First-principles data

Cd4Te3Se (space group R3m), at 300 K by r²SCAN+rVV10 → lattice thermal conductivity within one 100 nm grain (a) 2.0 W/(m K), lattice thermal conductivity within one 100 nm grain (b) 2.0 W/(m K), lattice thermal conductivity within one 100 nm grain (c) 1.6 W/(m K)